First-principles data

We ran HSE on TaVI6 [R3] and found that its calculated bandgap energy is 1.1 eV.

We ran HSE on Mn substituting for Re in KReBr6 [R-3] (1 in 4) (remark: doubtful) and found that its cell spin magnetic moment is 8 μB and its max. atomic spin moment ms is 3.602 μB.